Simulation summary

When orthorhombic CoWO3F2 in Cmcm is calculated with r2SCAN+U shifted to the HSE06 gap, the n_∞ is 1.95, the optical permittivity ε_opt is 3.80, the n(589 nm) is 2.01, the birefringence in the long-wavelength limit is 0.074, the birefringence Δn at 589 nm is 0.085 and the Abbe number V_d is 24.
When trigonal potassium lithium iridium chloride KLiIrCl6 in P-31c is calculated with r2SCAN+rVV10 shifted to the HSE06 gap, the n_∞ is 2.13, the optical permittivity ε_opt is 4.56, the n(589 nm) is 1.71, the birefringence in the long-wavelength limit is 0.301, the birefringence Δn at 589 nm is 0.375 and the photon energy hν at the 1 per micron onset of direct absorption is 1.29 eV.
We ran r2SCAN+rVV10 shifted to the HSE06 gap on tetragonal magnesium indium telluride MgIn2Te4 in I-42m and found that its n_∞ is 2.78, its optical permittivity ε_opt is 7.72, its n(589 nm) is 3.22, its birefringence in the long-wavelength limit is 0.039, its birefringence Δn at 589 nm is 0.150 and its photon energy hν at the 1 per micron onset of direct absorption is 1.59 eV.